Hf2Zr2S5Te3 in Pm
functional: rVV10
formation energy from the elements: -1.35 eV atom⁻¹

C7H11KO9S in P-1
functional: r2SCAN+rVV10
formation energy from the elements: -0.86 eV atom⁻¹

Mg14AlSb in P-6m2
functional: r2SCAN
formation energy from the elements: -0.02 eV atom⁻¹

AuAg5Zn6 in C2/m
functional: SG4
remark: doubtful: it includes the strain energy of another functional's geometry
formation energy from the elements: -0.10 eV atom⁻¹

V2CrIr9 in P4/mmm
functional: HSE06
formation energy from the elements: -0.46 eV atom⁻¹

Sc4Ag4Al3In in Imm2
functional: optB88-vdW
remark: doubtful: it includes the strain energy of another functional's geometry
formation energy from the elements: -0.39 eV atom⁻¹

W2ZrS5Te in P3m1
functional: LDA
formation energy from the elements: -0.95 eV atom⁻¹

SrCuBiF in P4/nmm
functional: r2SCAN
formation energy from the elements: -1.75 eV atom⁻¹